DFT results

perovskite GdTiO₃; r2SCAN+U; Gd-site V_zz -12.9 ×10²¹ V/m²; asymmetry parameter of the electric field gradient at Gd 0.30; magnitude of C_Q(Gd) 395 MHz; frequency of the uppermost Gd NQR line 201 MHz; Ti-site V_zz 6.58 ×10²¹ V/m²; asymmetry parameter of the electric field gradient at Ti 0.70